r2SCAN predicts that SrRhAl4 (Pmma, orthorhombic) has a second-order elastic constant C44 of 63.4 GPa, a second-order elastic constant C55 of 33.5 GPa and a second-order elastic constant C66 of 76.0 GPa.

r2SCAN gives LaMg2GaSn (I4mm, tetragonal) a second-order elastic constant C11 of 96.4 GPa, a second-order elastic constant C12 of 37.3 GPa, a second-order elastic constant C13 of 37.1 GPa, a second-order elastic constant C33 of 89.6 GPa, a second-order elastic constant C44 of 26.1 GPa and a second-order elastic constant C66 of 39.2 GPa.